Computed values

α-PbO / rev-vdW-DF2 / unit cell volume 82.00 Å³ / number of formula units Z 2
Ti3Gd4O12 in #148 / PBE+U / conventional cell volume (hexagonal axes) 675.4 Å³ / number of formula units Z 3 / volume per atom 11.85 Å³
Mo2MgO4 in #227 / r2SCAN+U+rVV10 / cell volume 671.4 Å³ / number of formula units Z 8 / volume per atom 11.99 Å³
Rh2VTa in #123 / PET-OMat-S (machine-learned potential) / volume of the conventional unit cell (4 atoms) 59.37 Å³ / volume per atom 14.84 Å³
CrB2 in #194 / DFT (PBE) / cell volume 94.08 Å³ / number of formula units Z 4 / volume per atom 7.840 Å³
In7ScN8 in #12 / PET-OMat-S (machine-learned potential) / volume of the unit cell 412.2 Å³ / number of formula units Z 2
Ti2CN in Cmc21 / DFT (r2SCAN) / unit cell volume 163.3 Å³ / number of atoms in the cell 16
Y2Pt4ZnAl3 in P-4m2 / DFT (PBEsol) / unit cell volume 178.5 Å³ / number of formula units Z 1